First-principles data

Ti$_{6}$Mo$_{2}$Cu$_{3}$Ni (I4mm) was studied in r2SCAN+rVV10, where its unit cell volume equals 348.2 Å³ and its number of atoms in the cell equals 24.

β-Nb2C (P-31m) was studied in DFT-r2SCAN, where its unit cell volume equals 126.5 Å³ and its number of atoms in the cell equals 9.

Co$_{2}$NiAl$_{3}$ (P4/mmm) was studied in HISS, where its volume of the conventional unit cell equals 66.99 Å³ and its number of atoms in the cell equals 6.

K2PtC2 (P-3m1) was studied in DFT-PBE, where its cell volume equals 123.0 Å³ and its number of atoms in the cell equals 5.

PtCo$_{3}$Al$_{4}$ (Im$\bar{3}$m) was studied in EAM (force field), where its conventional cell volume equals 213.1 Å³ and its number of atoms in the cell equals 16.

ZrTi2PdO (I4/mcm) was studied in DFT-r2SCAN, where its volume of the unit cell (20 atoms) equals 293.3 Å³.

GaSe (P-6m2) was studied in PET-MAD-S 1.6+D3(BJ) (machine-learned potential), where its volume of the conventional unit cell equals 195.0 Å³ and its number of formula units Z equals 4.

Within r2SCAN+U, MgZn$_{6}$Mn$_{12}$O$_{24}$ (P1) is found to have a unit-cell volume of 466.6 Å³ and a number of formula units Z of 1.

YScB$_{4}$ (Pmmm) was studied in DFT-PBEsol, where its unit cell volume equals 65.09 Å³ and its number of atoms in the cell equals 6.

Pd2InF7 (P-1) was studied in DFT-r2SCAN, where its unit cell volume equals 1130 Å³, its number of formula units Z equals 8 and its volume per atom equals 14.13 Å³.

Within DFT-r2SCAN, ZrNb2N3 (R32) is found to have a conventional cell volume (hexagonal axes, Z = 6) of 398.8 Å³ and a volume per atom of 11.08 Å³.

CdHgBi$_{2}$As$_{2}$ (Pm) was studied in optPBE-vdW, where its cell volume V (6 atoms) equals 177.8 Å³.

Pd$_{2}$CuSn$_{2}$ (P$\bar{3}$m1) was studied in HISS+SOC, where its unit cell volume equals 91.27 Å³ and its number of atoms in the cell equals 5.

RhPt$_{3}$Sn$_{4}$ (P2/m) was studied in DFT-r2SCAN, where its unit cell volume (Z = 1) equals 159.8 Å³ and its volume per atom equals 19.98 Å³.

Sr$_{3}$Mo$_{2}$O$_{5}$N$_{2}$ (I4/mmm) was studied in DFT-r2SCAN, where its unit cell volume (24 atoms) equals 329.0 Å³.

Within r2SCAN+rVV10, Ti$_{2}$NbV$_{2}$Fe (C2/m) is found to have a unit cell volume of 178.5 Å³ and a number of formula units Z of 2.

LiCl (P6$_{3}$/mmc) was studied in DFT-HSE06, where its unit cell volume equals 78.65 Å³ and its number of atoms in the cell equals 4.

Sc$_{3}$Se$_{2}$S (Immm) was studied in DFT-PBEsol, where its volume of the conventional unit cell equals 226.6 Å³ and its number of atoms in the cell equals 12.

WRu5 (Amm2) was studied in DFT-r2SCAN, where its cell volume V (Z = 2) equals 166.7 Å³.

Within DFT-PBEsol, Sr$_{2}$BiSbO$_{6}$ (R3) is found to have a cell volume (hexagonal axes, Z = 3) of 465.3 Å³ and a volume per atom of 15.51 Å³.

Within MS2, CsAgO2 (C2/c) is found to have a unit cell volume (16 atoms) of 392.8 Å³.

Within SevenNet-l3i5 (machine-learned potential), Mo$_{4}$CP$_{2}$ (P$\bar{6}$2m) is found to have a unit-cell volume of 279.4 Å³, a number of atoms in the cell of 21 and a volume per atom of 13.30 Å³.

Within rev-vdW-DF2, GaTe (Fmm2) is found to have a cell volume (16 atoms) of 496.9 Å³.

Cd$_{3}$In$_{2}$S$_{6}$ (R3) was studied in r2SCAN+rVV10, where its unit cell volume (hexagonal axes, 33 atoms) equals 847.4 Å³.

RuO$_{2}$ (P4$_{2}$/mnm) was studied in DFT-PBEsol, where its cell volume V equals 61.76 Å³ and its number of atoms in the cell equals 6.

Within DFT-r2SCAN, Mg$_{17}$IrAl$_{11}$ (Cm) is found to have a cell volume V (Z = 2) of 1116 Å³ and a volume per atom of 19.24 Å³.

Within DFT-HSE06, Al3BN4 (P-43m) is found to have a unit cell volume of 73.23 Å³, a number of formula units Z of 1 and a volume per atom of 9.154 Å³.

LaO2 (Amm2) was studied in MACE-MPA-0 (machine-learned potential), where its unit-cell volume (Z = 4) equals 189.0 Å³.

YRh2Zn3 (Pmma) was studied in DFT-PBEsol, where its unit cell volume equals 193.4 Å³, its number of formula units Z equals 2 and its volume per atom equals 16.12 Å³.

C15 ZrCr$_{2}$ (Fd$\bar{3}$m) was studied in DFT-PBEsol, where its unit cell volume (Z = 8) equals 350.2 Å³.

Na$_{2}$NbBiO$_{6}$ (R$\bar{3}$) was studied in MACE-MPA-0 (machine-learned potential), where its unit-cell volume (hexagonal axes) equals 392.8 Å³ and its number of formula units Z equals 3.

Within PBE0, Mg$_{2}$Mo$_{3}$O$_{8}$ (P6$_{3}$mc) is found to have a volume of the unit cell (Z = 2) of 282.4 Å³.